Computed values

Crystal; Space group; Case; Theory; Result; experimental value
CoLiO6Ti2; #146; -; r2SCAN+rVV10; "density 4.57 g/cc; signed distance to the hull of all other phases (positive above) 60 meV/atom; cohesive energy per atom 6.04 eV per atom"; -
CaMgTl2; #225; -; DFT (PBEsol); "density 7.75 g/cc; density of states at the Fermi energy 0.25 per eV per atom"; -
Al4Np; #74; -; r2SCAN meta-GGA; "density 6.02 g/cc; cohesive energy per atom 4.05 eV per atom"; density = 6.037 g/cm³ (X-ray density)
K8Pb; #139; -; r2SCAN meta-GGA; "density 1.55 g/cc; signed distance to the hull of all other phases (positive above) 56 meV/atom; cohesive energy per atom 1.09 eV per atom; density of states at the Fermi energy 0.42 per eV per atom"; -
BeF4Mg; #82; -; r2SCAN meta-GGA; "density 1.57 g/cc; signed distance to the hull of all other phases (positive above) 114 meV/atom; cohesive energy per atom 5.06 eV per atom"; -
LiMgPd2Sb2; #115; -; r2SCAN meta-GGA; "density 6.68 g/cc; signed distance to the hull of all other phases (positive above) 25 meV/atom; cohesive energy per atom 3.38 eV per atom; density of states at the Fermi energy 0.46 per eV per atom"; -
INbO2; #15; treated as non-magnetic; r2SCAN+rVV10; "density 5.42 g/cc; cohesive energy per atom 5.71 eV per atom"; -
FePO4·H2O; #15; -; r2SCAN+U; "density 3.19 g/cc; signed distance to the hull of all other phases (positive above) -23 meV/atom"; -
PbTeO3; P41; -; r2SCAN meta-GGA; "density 7.36 g/cc; cohesive energy per atom 3.94 eV per atom"; PbTeO3 (plumbotellurite, α, orthorhombic): density = 7.2 g/cm³
FeRu4Si3; I41/amd; -; r2SCAN+rVV10; "density 9.12 g/cc; cohesive energy per atom 6.34 eV per atom; density of states at the Fermi energy 0.21 per eV per atom"; -
BaZnPH; P4/nmm; -; r2SCAN meta-GGA; "density 4.82 g/cc; signed distance to the hull of all other phases (positive above) 60 meV/atom; cohesive energy per atom 3.09 eV per atom"; -
AlGeTi; #63; treated as non-magnetic; r2SCAN meta-GGA; "density 5.20 g/cc; cohesive energy per atom 4.50 eV per atom; density of states at the Fermi energy 0.396 per eV per atom"; -
Cs2F6LiV; #139; -; r2SCAN+rVV10; "density 4.71 g/cc; signed distance to the hull of all other phases (positive above) 28 meV/atom; cohesive energy per atom 4.58 eV per atom"; -
GeIrMg; #129; -; r2SCAN meta-GGA; "density 9.30 g/cc; density of states at the Fermi energy 0.41 per eV per atom"; -
F3HO2P2; #2; -; r2SCAN+D4; "density 2.16 g/cc; signed distance to the hull of all other phases (positive above) 112 meV/atom"; -
Nb13Ti4; #87; -; DFT (PBEsol); "density 7.93 g/cc; density of states at the Fermi energy 1.85 per eV per atom"; -
AcGeZn; #187; -; r2SCAN+rVV10; "density 8.11 g/cc; cohesive energy per atom 3.93 eV per atom; density of states at the Fermi energy 0.456 per eV per atom"; -
LiBr2; I4/mmm; -; r2SCAN+rVV10; "density 3.34 g/cc; signed distance to the hull of all other phases (positive above) 84 meV/atom; cohesive energy per atom 2.60 eV per atom"; -
FeLi3MoO5; #4; -; r2SCAN+U; "density 4.51 g/cc; signed distance to the hull of all other phases (positive above) 26 meV/atom"; -
TlAgF2; C2/c; -; r2SCAN+rVV10; "density 8.91 g/cc; signed distance to the hull of all other phases (positive above) 47 meV/atom; cohesive energy per atom 3.35 eV per atom"; -
AgCl2Cs; #123; -; r2SCAN meta-GGA; density 3.27 g/cc; -
Cu2CoMnS4; I-42m; -; r2SCAN meta-GGA; "density 4.26 g/cc; signed distance to the hull of all other phases (positive above) 48 meV/atom; cohesive energy per atom 3.99 eV per atom; density of states at the Fermi energy 0.47 per eV per atom"; -
tin dichloride (SnCl2); #14; -; r2SCAN+rVV10; "density 3.50 g/cc; signed distance to the hull of all other phases (positive above) 22 meV/atom"; SnCl2 (orthorhombic, Pnma): density = 3.95 g/cm³ (298 K)
FeSi2Ta2; #71; -; r2SCAN meta-GGA; "density 11.19 g/cc; signed distance to the hull of all other phases (positive above) 14 meV/atom; cohesive energy per atom 6.52 eV per atom; density of states at the Fermi energy 0.46 per eV per atom"; -
ordered In0.5Al0.5P0.5Sb0.5; #156; -; DFT (PBEsol); "density 4.540 g/cc; nearest-neighbor distance averaged over all atoms 2.553 Å; unit-cell edge length a 4.203 Å; lattice parameter c 7.043 Å; mean bond length between the In site and its 4 nearest neighbours 2.675 Å"; -
Cu3NbS2Te2; #35; -; r2SCAN meta-GGA; "density 5.33 g/cc; signed distance to the hull of all other phases (positive above) 11 meV/atom; cohesive energy per atom 4.11 eV per atom"; -
AuAl3; P63/mmc; -; r2SCAN meta-GGA; "density 6.571 g/cc; nearest-neighbor distance averaged over all atoms 2.590 Å; unit-cell edge length a 4.549 Å; lattice parameter c 7.839 Å; mean bond length between the Au site and its 11 nearest neighbours 2.794 Å"; -
Be2Pt3Si3Zr4; #6; -; r2SCAN meta-GGA; "density 9.26 g/cc; signed distance to the hull of all other phases (positive above) 52 meV/atom; cohesive energy per atom 6.11 eV per atom; density of states at the Fermi energy 0.38 per eV per atom"; -
BMnO4; #82; -; DFT (PBE); "density 2.84 g/cc; signed distance to the hull of all other phases (positive above) 104 meV/atom; cohesive energy per atom 5.50 eV per atom"; -
I3KY; #176; -; r2SCAN+rVV10; "density 4.21 g/cc; signed distance to the hull of all other phases (positive above) 75 meV/atom; cohesive energy per atom 3.42 eV per atom; density of states at the Fermi energy 0.50 per eV per atom"; -
As4BaCd4Na; #10; -; r2SCAN meta-GGA; "density 5.70 g/cc; signed distance to the hull of all other phases (positive above) 43 meV/atom; cohesive energy per atom 2.44 eV per atom; density of states at the Fermi energy 0.36 per eV per atom"; -
Se4SiW; #29; -; r2SCAN+rVV10; "density 5.48 g/cc; signed distance to the hull of all other phases (positive above) 32 meV/atom; cohesive energy per atom 4.53 eV per atom"; -